DFT results

1. Hf2NTl (R3m): r²SCAN cell volume V (hexagonal axes, Z = 3) 202.6 Å³